Within HSE06+D3, cubic methane [I-43m] is found to have a theoretical energy band gap of 9.45 eV.
Within r2SCAN, ScMn3Ni8 [P3m1] is found to have a DOS at E$_F$ of 1.00 per eV per atom.
Within r2SCAN+rVV10, the ScS(100)/ScN(100) interface is found to have a shortest interatomic distance across the interface of 2.10 Å and an interface dipole Δ of -0.25 eV.
BeMnSe2 [I-42d] was studied in RS-DDH, where its theoretical energy band gap equals 3.44 eV.
Within GW (G0W0 from r2SCAN), tetragonal Sr$_3$BN$_3$ [P4/mmm] is found to have a theoretical energy band gap of 1.59 eV.
Within r2SCAN, tetragonal La$_2$RhZn$_7$ [P-4m2] is found to have an Im ε$_{inter}$ at ħω = 3 eV of 9.6 and an Im ε$_{inter}$ at ħω = 5 eV of 7.3.
triclinic C$_4$Br$_4$S$_3$ [P-1] was studied in PBEsol+D3(BJ), where its average volume per atom equals 20.3 A^3/atom.
Within r2SCAN with hybrid band edges, the amorphous Si$_{0.8}$Sc$_{0.2}$O$_{1.9}$/GaN heterojunction (remark: a learned potential made the glass) is found to have a valence-band edge of the semiconductor above that of the insulator of 1.743 eV.
Within HSE12, Ni7Ge [Fm-3m] (+3.6% biaxial strain in the (001) plane) is found to have a theoretical energy band gap of 0.00 eV.
Within ensemble Monte Carlo (on r2SCAN's valleys corrected by HSE06, with an input set by hand), trigonal MgBe$_2$N$_2$ [P-3m1] (bands: hse06, direction: fastest, kelvin: 300, field: 100, length: 50, alpha: 0.73) (remark: with an input chosen by hand) is found to have a MC-simulated electron mobility μ$_n$ along the applied field of 240 cm2/V·s.
Within r2SCAN, cubic U$_3$Ir$_3$Sb$_4$ [I-43d] is found to have a DOS at E$_F$ of 0.85 per eV per atom.
a V/Si(110) Schottky junction was studied in r2SCAN with HSE06 band edges, where its n-type SBH equals 0.40 eV and its p-type SBH equals 0.72 eV. When V on Si is measured, the Schottky barrier for electrons is 0.7 eV (n-type).